Computed values

At the r²SCAN+rVV10 level, orthorhombic YNiTiS5 in Pnnm, #58 shows a unit-cell volume of 608.3 Å³, a number of atoms in the cell of 32 and a volume per atom of 19.01 Å³. At the r²SCAN+rVV10 level, LiBe5NOF12 in P1 shows a unit-cell volume (Z = 1) of 228.4 Å³. At the r²SCAN+rVV10 level, monoclinic Ag2SbTe2 in Pm, #6 shows a unit-cell volume of 142.3 Å³, a number of atoms in the cell of 5 and a volume per atom of 28.47 Å³. According to GGA-PBEsol, Pb2TeS in P4/mmm has a unit-cell volume of 119.7 Å³ and a number of formula units Z of 1.